DFT results

C2/m Ni3Sn4(20-1) on Pnma BaSi2O5(100); r2SCAN+rVV10 (remark: this method failed a lab check: work of separation); work of interfacial separation 0.477 J/m^2
spodiosite-type Ca2(AsO4)Cl, T = 600 K; DFT-r2SCAN; a-axis lattice thermal conductivity of a single 100 nm grain 1.1 W/mK; κL along b in a single 100 nm grain 1.7 W/mK; c-axis lattice thermal conductivity of a single 100 nm grain 1.2 W/mK
cobalt aluminum germanide (Co4Al3Ge) (Im-3m, cubic); DFT-r2SCAN; maximum local moment m_max 0.76 μB; net magnetization 0.00 T; Fermi-level spin polarization magnitude 0.00 %; energy of the lowest non-ferromagnetic order relative to the ferromagnetic state -11 meV per magnetic atom
hafnium oxide (Hf4O) (Fdd2, orthorhombic); DFT-r2SCAN; worst-axis ρ0λ 33.6 ×10⁻¹⁶ Ω m²
2H-ScCuO2, -2% [0001] uniaxial strain; DFT-r2SCAN; minimum optical phonon frequency ω_min at the Γ point (imaginary modes negative) 40.43 cm⁻¹; mean electronic dielectric constant ε∞ 5.519; directionally averaged long-wavelength refractive index 2.349; birefringence n∥ − n⊥ relative to the optic axis -0.204
LiSb4F13 (I-4, tetragonal); DFT-r2SCAN; E above hull 34 meV/atom; cohesive energy of the solid 3.82 eV/atom; ρ_calc 4.66 g/cc; ΔHf (incl. SOC) -2.520 eV/atom
Ra2NH (P-3m1); r2SCAN+rVV10 shifted to the HSE06 gap; index of refraction at 589 nm for light polarized perpendicular to the c-axis 3.02; n (E ∥ c, λ = 589 nm) 3.05
BaZnOPo (P6_3mc, hexagonal); DFT-PBEsol; minimum optical phonon frequency ω_min at the Γ point (imaginary modes negative) 31.95 cm⁻¹
CoPd3 intermetallic (P6_3/mmc, hexagonal); DFT-r2SCAN; worst-axis ρ0λ 12.2 ×10⁻¹⁶ Ω m²; spin polarization of the current 30 %
Ta2Ru3Rh3 intermetallic (Pmmm, orthorhombic); DFT-r2SCAN; ΔHf -0.43 eV/atom
Ti3Cu intermetallic (P4/mmm, tetragonal), neutral titanium vacancy (next to 12 Ti), 32-site supercell; DFT-HSE06 (remark: doubtful: the average over energy may be far from the value at the Fermi level itself, and can even change the other way); DOS within ~0.4 eV of EF 0.780 states/eV per atom
platinum silicide (Pt4Si) (I4/m, tetragonal); DFT-r2SCAN; Si-site field-gradient asymmetry parameter 0.00
strontium aluminum ruthenium oxide (SrAlRuO6) (P312, trigonal), T = 300 K; DFT-r2SCAN; median heat-carrier MFP 12 nm; median group velocity of heat-carrying phonons 3.1 km/s; median relaxation time of heat-carrying phonons 4.1 ps
Tl4Sb2S5 (Cm, monoclinic); r2SCAN+rVV10; ΔHf -0.38 eV/atom
Cu3Ga intermetallic (Fm-3m, cubic); mBEEF; ΔHf -0.13 eV/atom
KCuHgS2 (P2/c); r2SCAN+rVV10; occupation n_3p per S atom 5.1; centre of gravity of the occupied S 3p states with respect to the top of the valence band -2.62 eV